Computed values

Crystal & Space group & Method & Net moment [μB per atom] \\
\hline
Ca3 K1 O6 Rh1 & No. 167 & r2SCAN & 0.00 \\